At the DFT (r2SCAN) level, GaPSeS3 (P1, no. 1) (T = 600 K) shows an a-axis κph within one 100 nm crystallite of 1.6 W/m-K, a lattice thermal conductivity along the b axis within a single 100 nm grain of 1.7 W/m-K and a phonon thermal conductivity in the c direction inside one 100 nm grain of 1.9 W/m-K.
At the DFT (r2SCAN) level, Gd4Hf3O12 (P-1, no. 2) (T = 600 K) shows an a-axis κph within one 100 nm crystallite of 2.7 W/m-K, a lattice thermal conductivity along the b axis within a single 100 nm grain of 3.0 W/m-K and a phonon thermal conductivity in the c direction inside one 100 nm grain of 2.4 W/m-K.
At the DFT (r2SCAN) level, ThFeAsN (P4/nmm, no. 129) (T = 600 K) shows an a-axis κph within one 100 nm crystallite of 6.8 W/m-K, a lattice thermal conductivity along the b axis within a single 100 nm grain of 6.8 W/m-K and a phonon thermal conductivity in the c direction inside one 100 nm grain of 0.96 W/m-K.
At the DFT (r2SCAN) level, Bi4Ru2O11 (P-1, no. 2) (T = 300 K) shows an a-axis κph within one 100 nm crystallite of 1.5 W/m-K, a lattice thermal conductivity along the b axis within a single 100 nm grain of 1.9 W/m-K and a phonon thermal conductivity in the c direction inside one 100 nm grain of 1.3 W/m-K.
At the DFT (r2SCAN) level, BaBPO5 (P3221, no. 154) (T = 300 K) shows an a-axis κph within one 100 nm crystallite of 1.1 W/m-K, a lattice thermal conductivity along the b axis within a single 100 nm grain of 1.1 W/m-K and a phonon thermal conductivity in the c direction inside one 100 nm grain of 4.0 W/m-K.
According to r2SCAN+U, Sr4MnTiO8 (Cmmm, no. 65) (T = 600 K) has an a-axis κph within one 100 nm crystallite of 3.5 W/m-K, a lattice thermal conductivity along the b axis within a single 100 nm grain of 2.4 W/m-K and a phonon thermal conductivity in the c direction inside one 100 nm grain of 3.4 W/m-K.
At the r2SCAN+rVV10 level, CaY2Te4 (P2/m, no. 10) (T = 300 K) shows an a-axis κph within one 100 nm crystallite of 2.7 W/m-K, a lattice thermal conductivity along the b axis within a single 100 nm grain of 3.4 W/m-K and a phonon thermal conductivity in the c direction inside one 100 nm grain of 1.9 W/m-K.
At the DFT (r2SCAN) level, SrCaF4 (I41/amd, no. 141) (T = 300 K) shows an a-axis κph within one 100 nm crystallite of 3.6 W/m-K, a lattice thermal conductivity along the b axis within a single 100 nm grain of 3.6 W/m-K and a phonon thermal conductivity in the c direction inside one 100 nm grain of 3.8 W/m-K.
At the DFT (r2SCAN) level, SrDy2S4 (Pnma) (at 600 K) shows an a-axis κph within one 100 nm crystallite of 0.63 W/m-K, a lattice thermal conductivity along the b axis within a single 100 nm grain of 1.5 W/m-K and a phonon thermal conductivity in the c direction inside one 100 nm grain of 0.83 W/m-K.
At the DFT (r2SCAN) level, LiGdP4O12 (C2/c, no. 15) (T = 300 K) shows an a-axis κph within one 100 nm crystallite of 2.2 W/m-K, a lattice thermal conductivity along the b axis within a single 100 nm grain of 2.3 W/m-K and a phonon thermal conductivity in the c direction inside one 100 nm grain of 1.9 W/m-K.
At the DFT (r2SCAN) level, Sm2OSeF2 (P63/m) (at 300 K) shows an a-axis κph within one 100 nm crystallite of 1.4 W/m-K, a lattice thermal conductivity along the b axis within a single 100 nm grain of 1.4 W/m-K and a phonon thermal conductivity in the c direction inside one 100 nm grain of 5.0 W/m-K.
At the r2SCAN+rVV10 level, Rb3TaS4 (Pnma, no. 62) (T = 300 K) shows an a-axis κph within one 100 nm crystallite of 0.31 W/m-K, a lattice thermal conductivity along the b axis within a single 100 nm grain of 0.34 W/m-K and a phonon thermal conductivity in the c direction inside one 100 nm grain of 0.27 W/m-K.
At the DFT (r2SCAN) level, CaY2ZrO6 (R3, no. 146) (T = 600 K) shows an a-axis κph within one 100 nm crystallite of 3.4 W/m-K, a lattice thermal conductivity along the b axis within a single 100 nm grain of 3.4 W/m-K and a phonon thermal conductivity in the c direction inside one 100 nm grain of 2.9 W/m-K.
At the DFT (r2SCAN) level, Ba4MgSi2N6 (Fddd, no. 70) (T = 300 K) shows an a-axis κph within one 100 nm crystallite of 4.8 W/m-K, a lattice thermal conductivity along the b axis within a single 100 nm grain of 1.2 W/m-K and a phonon thermal conductivity in the c direction inside one 100 nm grain of 1.4 W/m-K.
At the DFT (r2SCAN) level, Ce3CdAlS7 (P63, no. 173) (T = 600 K) shows an a-axis κph within one 100 nm crystallite of 0.64 W/m-K, a lattice thermal conductivity along the b axis within a single 100 nm grain of 0.64 W/m-K and a phonon thermal conductivity in the c direction inside one 100 nm grain of 0.82 W/m-K.
At the DFT (r2SCAN) level, Gd2SnS5 (Pbam, no. 55) (T = 600 K) shows an a-axis κph within one 100 nm crystallite of 1.1 W/m-K, a lattice thermal conductivity along the b axis within a single 100 nm grain of 1.4 W/m-K and a phonon thermal conductivity in the c direction inside one 100 nm grain of 1.9 W/m-K.
At the r2SCAN+rVV10 level, RbDyS2 (R-3m, no. 166) (T = 600 K) shows an a-axis κph within one 100 nm crystallite of 2.1 W/m-K, a lattice thermal conductivity along the b axis within a single 100 nm grain of 2.1 W/m-K and a phonon thermal conductivity in the c direction inside one 100 nm grain of 1.1 W/m-K.
According to r2SCAN+rVV10, NaPb2LaS4 (I4/mmm) (at 300 K) has an a-axis κph within one 100 nm crystallite of 1.9 W/m-K, a lattice thermal conductivity along the b axis within a single 100 nm grain of 1.9 W/m-K and a phonon thermal conductivity in the c direction inside one 100 nm grain of 1.4 W/m-K.
At the DFT (r2SCAN) level, Ga3O3(PO4) (R3m) (at 600 K) shows an a-axis κph within one 100 nm crystallite of 2.6 W/m-K, a lattice thermal conductivity along the b axis within a single 100 nm grain of 2.6 W/m-K and a phonon thermal conductivity in the c direction inside one 100 nm grain of 2.3 W/m-K.
At the DFT (r2SCAN) level, Rb2Cu2TiS4 (P42/mcm, no. 132) (T = 300 K) shows an a-axis κph within one 100 nm crystallite of 1.8 W/m-K, a lattice thermal conductivity along the b axis within a single 100 nm grain of 1.8 W/m-K and a phonon thermal conductivity in the c direction inside one 100 nm grain of 0.96 W/m-K.
At the r2SCAN+U level, Ca2NiPtO6 (P21/c, no. 14) (T = 600 K) (remark: metallic, and in good metals electrons carry most of the heat; the lattice part leaves out scattering by electrons, so may be too high) shows an a-axis κph within one 100 nm crystallite of 1.7 W/m-K, a lattice thermal conductivity along the b axis within a single 100 nm grain of 1.9 W/m-K and a phonon thermal conductivity in the c direction inside one 100 nm grain of 1.9 W/m-K.
According to DFT (r2SCAN), CuSeO4 (P21/m, no. 11) (T = 300 K) has an a-axis κph within one 100 nm crystallite of 3.8 W/m-K, a lattice thermal conductivity along the b axis within a single 100 nm grain of 2.5 W/m-K and a phonon thermal conductivity in the c direction inside one 100 nm grain of 2.0 W/m-K.
At the DFT (r2SCAN) level, Ba3ZnIrO6 (C2/c) (at 300 K) shows an a-axis κph within one 100 nm crystallite of 1.9 W/m-K, a lattice thermal conductivity along the b axis within a single 100 nm grain of 1.6 W/m-K and a phonon thermal conductivity in the c direction inside one 100 nm grain of 1.7 W/m-K.
According to DFT (r2SCAN), Ca3Al2N4 (C2/c, no. 15) (T = 600 K) has an a-axis κph within one 100 nm crystallite of 2.5 W/m-K, a lattice thermal conductivity along the b axis within a single 100 nm grain of 2.8 W/m-K and a phonon thermal conductivity in the c direction inside one 100 nm grain of 2.8 W/m-K.